compound  symmetry  system  theory  median heat-carrier MFP [nm]  thermal-conductivity-weighted median phonon group velocity [km/s]  median τ of heat-carrying phonons [ps]
Li₄MoO₅  P1̄, triclinic  evaluated at temperature T = 300 K  DFT (r2SCAN)  11  4.3  2.5